Simulation summary

Q: What does DFT-r2SCAN give for Re₂Ru₃Os₃Ir₄ [Amm2, #38]?
A: The volume of the conventional unit cell is 336.0 Å³ and the number of atoms in the cell is 24.